{"compound": "MgZr3Ir4", "space_group": "R-3m, rhombohedral", "method": "DFT (r2SCAN)", "plasma frequency [eV]": 4.75, "RMS Fermi velocity [×10⁵ m/s]": 4.38, "ρλ [×10⁻¹⁶ Ω m²]": 10.7, "ω_p,min [eV]": 4.50, "ħω_p (max) [eV]": 4.87, "ρλ product along the best axis [×10⁻¹⁶ Ω m²]": 10.3}
{"compound": "RhPd2Pt2", "space_group": "R-3m", "method": "DFT (r2SCAN)", "plasma frequency [eV]": 6.30, "RMS Fermi velocity [×10⁵ m/s]": 3.90, "ρλ [×10⁻¹⁶ Ω m²]": 6.08, "ω_p,min [eV]": 4.46, "ħω_p (max) [eV]": 7.05, "ρλ product along the best axis [×10⁻¹⁶ Ω m²]": 4.85}
{"compound": "HfFePdAl", "space_group": "F-43m, cubic", "method": "DFT (r2SCAN)", "plasma frequency [eV]": 3.33, "RMS Fermi velocity [×10⁵ m/s]": 3.87, "ρλ [×10⁻¹⁶ Ω m²]": 18.0}
{"compound": "YNi3As2", "space_group": "P-3m1", "method": "DFT (r2SCAN)", "plasma frequency [eV]": 4.82, "RMS Fermi velocity [×10⁵ m/s]": 4.95, "ρλ [×10⁻¹⁶ Ω m²]": 10.8, "ω_p,min [eV]": 4.25, "ħω_p (max) [eV]": 5.08, "ρλ product along the best axis [×10⁻¹⁶ Ω m²]": 9.45}
{"compound": "CaLaC4", "space_group": "C2/m, monoclinic", "method": "DFT (r2SCAN)", "plasma frequency [eV]": 3.89, "RMS Fermi velocity [×10⁵ m/s]": 7.30, "ρλ [×10⁻¹⁶ Ω m²]": 24.6, "ω_p,min [eV]": 3.03, "ħω_p (max) [eV]": 4.58, "ρλ product along the best axis [×10⁻¹⁶ Ω m²]": 19.1}
{"compound": "Cu2InSi", "space_group": "P21/m, monoclinic", "method": "DFT (r2SCAN)", "plasma frequency [eV]": 6.24, "RMS Fermi velocity [×10⁵ m/s]": 9.22, "ρλ [×10⁻¹⁶ Ω m²]": 12.5, "ω_p,min [eV]": 5.88, "ħω_p (max) [eV]": 6.73, "ρλ product along the best axis [×10⁻¹⁶ Ω m²]": 10.9}
{"compound": "Ti2RuPt5", "space_group": "Pbam, orthorhombic", "method": "DFT (r2SCAN)", "plasma frequency [eV]": 3.67, "RMS Fermi velocity [×10⁵ m/s]": 3.69, "ρλ [×10⁻¹⁶ Ω m²]": 15.2, "ω_p,min [eV]": 3.61, "ħω_p (max) [eV]": 3.72, "ρλ product along the best axis [×10⁻¹⁶ Ω m²]": 14.7}
{"compound": "Rh4Pd2In2C", "space_group": "P4/mmm", "method": "DFT (r2SCAN)", "plasma frequency [eV]": 3.50, "RMS Fermi velocity [×10⁵ m/s]": 2.94, "ρλ [×10⁻¹⁶ Ω m²]": 12.7, "ω_p,min [eV]": 3.43, "ħω_p (max) [eV]": 3.53, "ρλ product along the best axis [×10⁻¹⁶ Ω m²]": 12.4}
{"compound": "Sc4Rh2PtIn", "space_group": "R-3m, rhombohedral", "method": "DFT (r2SCAN)", "plasma frequency [eV]": 4.80, "RMS Fermi velocity [×10⁵ m/s]": 5.55, "ρλ [×10⁻¹⁶ Ω m²]": 12.5, "ω_p,min [eV]": 4.75, "ħω_p (max) [eV]": 4.83, "ρλ product along the best axis [×10⁻¹⁶ Ω m²]": 12.4}
{"compound": "ScHfNi10", "space_group": "Pmmm", "method": "DFT (r2SCAN)", "plasma frequency [eV]": 4.07, "RMS Fermi velocity [×10⁵ m/s]": 3.41, "ρλ [×10⁻¹⁶ Ω m²]": 11.4, "ω_p,min [eV]": 3.77, "ħω_p (max) [eV]": 4.43, "ρλ product along the best axis [×10⁻¹⁶ Ω m²]": 9.60}
{"compound": "Ni3Ir", "space_group": "I4/mmm", "method": "DFT (r2SCAN)", "plasma frequency [eV]": 5.24, "RMS Fermi velocity [×10⁵ m/s]": 3.26, "ρλ [×10⁻¹⁶ Ω m²]": 6.83, "ω_p,min [eV]": 4.01, "ħω_p (max) [eV]": 5.76, "ρλ product along the best axis [×10⁻¹⁶ Ω m²]": 5.90}
{"compound": "Pd6Pt2Al", "space_group": "P42/mnm, tetragonal", "method": "DFT (r2SCAN)", "plasma frequency [eV]": 4.83, "RMS Fermi velocity [×10⁵ m/s]": 3.41, "ρλ [×10⁻¹⁶ Ω m²]": 8.93, "ω_p,min [eV]": 4.69, "ħω_p (max) [eV]": 4.90, "ρλ product along the best axis [×10⁻¹⁶ Ω m²]": 8.49}
{"compound": "CaLaAu2Sb2", "space_group": "P63/mmc, hexagonal", "method": "r2SCAN+rVV10", "plasma frequency [eV]": 2.43, "RMS Fermi velocity [×10⁵ m/s]": 4.21, "ρλ [×10⁻¹⁶ Ω m²]": 38.1, "ω_p,min [eV]": 2.23, "ħω_p (max) [eV]": 2.52, "ρλ product along the best axis [×10⁻¹⁶ Ω m²]": 35.4}
{"compound": "RbMnTe2", "space_group": "I-4m2, tetragonal", "method": "r2SCAN+rVV10", "plasma frequency [eV]": 2.26, "RMS Fermi velocity [×10⁵ m/s]": 4.18, "ρλ [×10⁻¹⁶ Ω m²]": 42.4, "ω_p,min [eV]": 1.59, "ħω_p (max) [eV]": 2.53, "ρλ product along the best axis [×10⁻¹⁶ Ω m²]": 34.0}
{"compound": "La4Ir2Cu", "space_group": "C2/m, monoclinic", "method": "DFT (r2SCAN)", "plasma frequency [eV]": 2.72, "RMS Fermi velocity [×10⁵ m/s]": 3.31, "ρλ [×10⁻¹⁶ Ω m²]": 23.4, "ω_p,min [eV]": 2.48, "ħω_p (max) [eV]": 3.04, "ρλ product along the best axis [×10⁻¹⁶ Ω m²]": 20.0}
{"compound": "BaLaCoO4", "space_group": "Cm, monoclinic", "method": "r2SCAN+U", "plasma frequency [eV]": 2.08, "RMS Fermi velocity [×10⁵ m/s]": 4.41, "ρλ [×10⁻¹⁶ Ω m²]": 51.2, "ω_p,min [eV]": 0.59, "ħω_p (max) [eV]": 2.52, "ρλ product along the best axis [×10⁻¹⁶ Ω m²]": 35.0}